{"formula": "In1 Pt2 Ti2", "sg": "No. 136", "xc": "r2SCAN meta-GGA", "energy above hull [meV/atom]": 0.0, "cohesive energy [eV/atom]": 5.50, "states at Fermi level [per eV per atom]": 0.61, "unenhanced Sommerfeld coefficient [mJ/(mol K²)]": 7.15, "density [g/cm³]": 11.67, "formation energy with spin-orbit coupling [eV/atom]": -0.864}